Compound & Symmetry & System & Method & Electronic heat capacity coefficient calculated with r2SCAN, after any correction for spin-orbit interaction [mJ/(mol K²)] \\
\hline
Mg4RhPd6As6 & Im-3m & spin-orbit: if heavy & r2SCAN with the coupling to phonons & 20.99 \\